Calculated properties

Formula, Space group, Theory, Result
CoSnTa2O8, Cmmm, r²SCAN+U, unit cell volume 279.4 Å³; number of formula units Z 2
NbSi2, Cmcm, r²SCAN+rVV10, cell volume V (Z = 4) 179.2 Å³; volume per atom 14.93 Å³
Fe4Pt4Ni, I4/mmm, PET-OMat-S (machine-learned potential), conventional cell volume (18 atoms) 246.9 Å³; volume per atom 13.72 Å³
Ge2AsTe2, R-3m, r²SCAN+rVV10, "volume of the unit cell (hexagonal axes, Z = 6) 789.3 Å³"
rhombohedral Sb, -, r²SCAN, unit-cell volume (hexagonal axes) 189.9 Å³; number of atoms in the cell 6
RbTlS, P3m1, r²SCAN, unit cell volume 103.6 Å³; number of atoms in the cell 3
α-PbO2-type ZnF2, -, r²SCAN+D4, volume of the conventional unit cell 135.0 Å³; number of atoms in the cell 12
K2MnO4, Cmcm, r²SCAN+U, conventional cell volume (Z = 4) 493.9 Å³
NbTiO4, P21/c, GGA-PBEsol, unit cell volume (Z = 2) 132.8 Å³
W2Al2BC, Amm2, GGA-PBEsol, cell volume 136.2 Å³; number of formula units Z 2
Ca3Hg, Cmcm, r²SCAN, conventional cell volume (Z = 4) 566.0 Å³
PdTe15S7O52(SO4), P1, r²SCAN+rVV10, conventional cell volume 1130 Å³; number of formula units Z 1
LaN2, Fm-3m, rSCAN, unit cell volume (Z = 4) 197.4 Å³
HfCuGe2, P4/nmm, r²SCAN+rVV10, unit cell volume (Z = 2) 127.7 Å³
Ti2CAs, P63/mmc, rev-vdW-DF2, cell volume 106.1 Å³; number of atoms in the cell 8
BaPb3, Pm-3m, r²SCAN, cell volume V 133.1 Å³; number of atoms in the cell 4
Sc3Ni4As4, Immm, r²SCAN, unit-cell volume 326.3 Å³; number of atoms in the cell 22; volume per atom 14.83 Å³
Zr2TiN, P63/mmc, GGA-PBEsol, unit cell volume (Z = 2) 130.7 Å³
ScAlO3, R32, r²SCAN, "unit-cell volume (hexagonal axes, 30 atoms) 303.0 Å³"
AlIn3P4, P-43m, GGA-PBE, cell volume V 200.3 Å³; number of formula units Z 1
distorted 1T-NbTe2, -, r²SCAN+D4, unit cell volume (18 atoms) 484.7 Å³
Ni3AsO6, P2/m, r²SCAN+U, unit-cell volume 211.4 Å³; number of formula units Z 2
rock-salt BaTe, Fm-3m, GGA-PBEsol, volume of the conventional unit cell 334.7 Å³; number of formula units Z 4
Ga2AsSb, R3m, GGA-PBEsol, volume of the unit cell (hexagonal axes) 614.8 Å³; number of formula units Z 6